DFT (r2SCAN) predicts that orthorhombic RbTaWO₆ (Ima2) (at 300 K) has a lattice thermal conductivity κL in the a direction of 2.2 W/mK, a lattice thermal conductivity κl in the b direction of 2.1 W/mK and a phonon thermal conductivity parallel to c of 1.7 W/mK.

r2SCAN+U gives monoclinic FeRuO₄ (P2₁/c) (at 300 K) a lattice thermal conductivity κL in the a direction of 16 W/mK, a lattice thermal conductivity κl in the b direction of 15 W/mK and a phonon thermal conductivity parallel to c of 17 W/mK.

DFT (r2SCAN) predicts that ThPtSn (F-43m) (at 300 K) has a lattice thermal conductivity of 4.1 W/mK, an isotope-pure lattice thermal conductivity (LTC) of 4.2 W/mK, a phonon thermal conductivity for a grain size of 100 nm of 2.9 W/mK, a lattice contribution to the thermal diffusivity of 2.6 mm²/s, a CV/V of 1.55 MJ/(m³ K) and an anharmonic phonon line width in % of frequency (heat-capacity-weighted average) of 1.3.

r2SCAN+rVV10 predicts that tetragonal Hg₂SiTe₄ (I4̄) (at 300 K) has a lattice thermal conductivity κL in the a direction of 1.3 W/mK, a lattice thermal conductivity κl in the b direction of 1.3 W/mK and a phonon thermal conductivity parallel to c of 0.88 W/mK.